{"compound": "LaBS3", "space_group": "P21/m", "method": "r²SCAN", "hydrostatic pressure coefficient of the energy gap [meV/GPa]": -76.2, "calculated V(dE_g/dV) [eV]": 3.20, "calculated logarithmic volume derivative of the minimum direct bandgap [eV]": 3.19, "K [GPa]": 42.0}
{"compound": "Ba5B4TeO14", "space_group": "#128", "method": "r²SCAN", "hydrostatic pressure coefficient of the energy gap [meV/GPa]": 37.1, "calculated V(dE_g/dV) [eV]": -2.82, "calculated logarithmic volume derivative of the minimum direct bandgap [eV]": -3.07, "K [GPa]": 75.9}
{"compound": "Zn2FeRh3O8", "space_group": "#166", "method": "r²SCAN+U", "hydrostatic pressure coefficient of the energy gap [meV/GPa]": -1.4, "calculated V(dE_g/dV) [eV]": 0.26, "calculated logarithmic volume derivative of the minimum direct bandgap [eV]": -2.09, "d ln μ/d ln V of the magnetic moment μ": 0.05, "K [GPa]": 195}
{"compound": "SrSnS2", "space_group": "#31", "method": "r²SCAN+rVV10", "hydrostatic pressure coefficient of the energy gap [meV/GPa]": -83.5, "calculated V(dE_g/dV) [eV]": 4.01, "calculated logarithmic volume derivative of the minimum direct bandgap [eV]": 4.17, "K [GPa]": 48.1}